First-principles data

We ran r2SCAN+SOC on negative charge carriers (e⁻) in ordered AgIn<sub>0.5</sub>Al<sub>0.5</sub>Te<sub>2</sub> (I-4) and found that its maximum PF/τ at 300 K with a Seebeck coefficient of at least 100 μV/K in magnitude is 1.3 ×10¹⁰ W/(m K² s) and its maximum PF/τ at 600 K with a Seebeck coefficient of at least 100 μV/K in magnitude is 7.3 ×10¹⁰ W/(m K² s).
We ran r2SCAN+SOC on negative charge carriers (e⁻) in stannite Cu<sub>2</sub>HgSnSe<sub>4</sub> (remark: The undoped crystal's own electrons and holes change the coefficient by 10 μV/K or more up to 10¹⁸ per cm³ at 300 K, up to 10¹⁹ at 600 K and up to 10²⁰ at 900 K, and the second set's often at heavier doping and lower temperature too. Those values hang on the gap, and on giving electrons and holes the same relaxation time. r2SCAN can close a real gap) and found that its maximum PF/τ at 600 K with a Seebeck coefficient of at least 100 μV/K in magnitude is 12 ×10¹⁰ W/(m K² s).
When mobile holes (h⁺) in Ca1 S3 Sn2 (I4/mmm) is calculated with r2SCAN+SOC (remark: The undoped crystal's own electrons and holes change the coefficient by 10 μV/K or more up to 10¹⁹ per cm³ at 600 K and up to 10¹⁹ at 900 K, and the second set's often at heavier doping and lower temperature too. Those values hang on the gap, and on giving electrons and holes the same relaxation time. r2SCAN usually makes a gap too narrow. HSE06 gives these bands a gap of 0.47 eV), the largest ratio of power factor to scattering time at 300 K is 8.9 ×10¹⁰ W/(m K² s), the largest ratio of power factor to scattering time at 600 K is 22 ×10¹⁰ W/(m K² s) and the largest ratio of power factor to scattering time at 900 K is 42 ×10¹⁰ W/(m K² s).
When negative charge carriers (e⁻) in Bi1 Ca2 Mg1 N1 (P4/mmm) is calculated with HSE06+SOC, the largest ratio of power factor to scattering time at 300 K is 2.2 ×10¹⁰ W/(m K² s), the largest ratio of power factor to scattering time at 600 K is 8.2 ×10¹⁰ W/(m K² s) and the largest ratio of power factor to scattering time at 900 K is 17 ×10¹⁰ W/(m K² s).
We ran r2SCAN+SOC on mobile holes (h⁺) in Bi1 O6 V1 Zn2 (P-1) and found that its largest ratio of power factor to scattering time at 300 K is 12 ×10¹⁰ W/(m K² s), its largest ratio of power factor to scattering time at 600 K is 19 ×10¹⁰ W/(m K² s) and its largest ratio of power factor to scattering time at 900 K is 19 ×10¹⁰ W/(m K² s).
When negative charge carriers (e⁻) in pre-perovskite PTO (I4/m) is calculated with HSE06+SOC, the largest ratio of power factor to scattering time at 300 K is 4.9 ×10¹⁰ W/(m K² s), the largest ratio of power factor to scattering time at 600 K is 10 ×10¹⁰ W/(m K² s) and the largest ratio of power factor to scattering time at 900 K is 15 ×10¹⁰ W/(m K² s).
When negative charge carriers (e⁻) in Hf1 O6 Sr4 (R-3c) is calculated with r2SCAN+SOC, the largest ratio of power factor to scattering time at 300 K is 20 ×10¹⁰ W/(m K² s), the largest ratio of power factor to scattering time at 600 K is 34 ×10¹⁰ W/(m K² s) and the largest ratio of power factor to scattering time at 900 K is 37 ×10¹⁰ W/(m K² s).
When mobile holes (h⁺) in Ba1 Mg1 O8 Se2 (R-3) is calculated with r2SCAN+SOC (remark: The holes are so heavy that they may hop rather than move in bands, which the calculation assumes), the largest ratio of power factor to scattering time at 300 K is 13 ×10¹⁰ W/(m K² s), the largest ratio of power factor to scattering time at 600 K is 18 ×10¹⁰ W/(m K² s) and the largest ratio of power factor to scattering time at 900 K is 18 ×10¹⁰ W/(m K² s).
We ran r2SCAN+SOC on holes in CsAuCl4 (C2/c) and found that its largest ratio of power factor to scattering time at 300 K is 13 ×10¹⁰ W/(m K² s) and its largest ratio of power factor to scattering time at 900 K is 17 ×10¹⁰ W/(m K² s).
When mobile holes (h⁺) in zinc phosphorus trisulfide (Zn<sub>2</sub>P<sub>2</sub>S<sub>6</sub>) (C2/m) is calculated with HSE06+SOC, the largest ratio of power factor to scattering time at 300 K is 13 ×10¹⁰ W/(m K² s), the largest ratio of power factor to scattering time at 600 K is 29 ×10¹⁰ W/(m K² s) and the largest ratio of power factor to scattering time at 900 K is 41 ×10¹⁰ W/(m K² s).
When mobile holes (h⁺) in Ba3 P4 (Fdd2) is calculated with HSE06+SOC, the maximum PF/τ at 300 K with a Seebeck coefficient of at least 100 μV/K in magnitude is 8.1 ×10¹⁰ W/(m K² s).
When holes in AgPtF5 (C2/c) is calculated with HSE06+SOC (remark: The holes are so heavy that they may hop rather than move in bands, which the calculation assumes), the largest ratio of power factor to scattering time at 300 K is 6.4 ×10¹⁰ W/(m K² s), the largest ratio of power factor to scattering time at 600 K is 5.6 ×10¹⁰ W/(m K² s) and the largest ratio of power factor to scattering time at 900 K is 4.9 ×10¹⁰ W/(m K² s).
We ran HSE06+SOC on negative charge carriers (e⁻) in Ag1 In3 Sb2 Te2 (P-4m2) and found that its largest ratio of power factor to scattering time at 300 K is 1.5 ×10¹⁰ W/(m K² s), its largest ratio of power factor to scattering time at 600 K is 6.4 ×10¹⁰ W/(m K² s) and its largest ratio of power factor to scattering time at 900 K is 16 ×10¹⁰ W/(m K² s).
We ran HSE06+SOC on holes in KC3O4N3 (C2/m) and found that its largest ratio of power factor to scattering time at 300 K is 4.4 ×10¹⁰ W/(m K² s), its largest ratio of power factor to scattering time at 600 K is 11 ×10¹⁰ W/(m K² s) and its largest ratio of power factor to scattering time at 900 K is 16 ×10¹⁰ W/(m K² s).
We ran HSE06+SOC on electrons in Hg2SnSe4 (I-4) and found that its largest ratio of power factor to scattering time at 300 K is 1.2 ×10¹⁰ W/(m K² s), its largest ratio of power factor to scattering time at 600 K is 3.4 ×10¹⁰ W/(m K² s) and its largest ratio of power factor to scattering time at 900 K is 6.1 ×10¹⁰ W/(m K² s).
We ran r2SCAN+SOC on mobile holes (h⁺) in Ge3 Sr5 (I4/mcm) (remark: The undoped crystal's own electrons and holes change the coefficient by 10 μV/K or more up to 10²¹ per cm³ at 300 K, up to 10²¹ at 600 K and up to 10²¹ at 900 K, and the second set's often at heavier doping and lower temperature too. Those values, of which some even have their sign reversed, hang on the overlap, and on giving electrons and holes the same relaxation time. r2SCAN can close a real gap. HSE06 gives these bands no gap) and found that its largest ratio of power factor to scattering time at 300 K is 1.4 ×10¹⁰ W/(m K² s), its largest ratio of power factor to scattering time at 600 K is 1.5 ×10¹⁰ W/(m K² s) and its largest ratio of power factor to scattering time at 900 K is 0.63 ×10¹⁰ W/(m K² s).